{"formula": "orthorhombic VO2", "sg": "Cmcm", "case": "biaxial ε∥ = +2.25%, (001) plane", "xc": "r²SCAN", "spin polarization near the Fermi level [%]": 99.62, "largest atomic spin magnetic moment [Bohr magnetons]": 1.733}